{"formula": "Lu3Mg3Pt4Bi5", "sg": "I-4m2", "xc": "DFT (r2SCAN)", "net moment [μB/atom]": 0.00}
{"formula": "ZnCr(BO3)2", "sg": "R-3", "xc": "r2SCAN+U", "elastic constant (C15) [GPa]": 10.5}